Computed values

The Se_i^0 defect in La2SeF2Cl2 (space group R-3m) (28-atom cell, μi = μi(pure element)) was studied in rVV10, where its formation energy equals 2.04 eV.
A neutral Si interstitial in Si6C (space group R3m) (42-atom cell, Si-rich) was studied in r2SCAN, where its formation energy equals 0.61 eV.
Within HSE06, the v_P^0 defect in Ru3P2 (space group P-3m1) (30-atom cell, P-rich growth conditions) (remark: doubtful: it includes the strain energy of another functional's geometry) is found to have a formation energy of 5.52 eV.
Within vdW-DF2, the v_Se^0 defect (site 1 of 5) in NbW3S3Se5 (space group Pm) (24-atom cell, μi = μi(pure element)) (remark: doubtful: it includes the strain energy of another functional's geometry) is found to have a formation energy of 1.21 eV.
Within r2SCAN, the v_Ru^0 defect in four-layer hexagonal BaRuO3 (Ru-rich limit) is found to have a formation energy of 1.26 eV.
The v_O^0 defect in Ruddlesden-Popper Ba2ZrO4 (space group I4/mmm) (O-rich limit) was studied in r2SCAN, where its formation energy equals 6.61 eV.
A neutral Ta vacancy in Ta3Al2C (space group P4132) (Ta-rich) was studied in r2SCAN, where its formation energy equals 3.80 eV.
Within HSE06, the v_P^0 defect (site 2 of 4) in Ga6P4AsSb (space group Pm) (24-atom cell, μi = μi(pure element)) (remark: doubtful: it includes the strain energy of another functional's geometry) is found to have a formation energy of 3.42 eV.
The v_C^0 defect (next to 3 Hf and 3 Mo) in Hf2Mo2C3 (space group P-1) (35-atom cell, μi = μi(pure element)) was studied in r2SCAN, where its formation energy equals 1.91 eV.
Within rMS-RPBEl, the v_Ti^0 defect (site 1 of 2) in Ti3InS6 (space group R-3) (40-atom cell, μi = μi(pure element)) (remark: doubtful: it includes the strain energy of another functional's geometry) is found to have a formation energy of 4.83 eV.
Within PBEsol, the Au_Bi^0 defect in InAu2Bi (space group Pmmn) (32-atom cell, μi = μi(pure element)) is found to have a formation energy of 0.64 eV.
The v_N^0 defect in SrWN3 (space group C2/m) (N-rich limit) was studied in r2SCAN, where its formation energy equals 0.04 eV.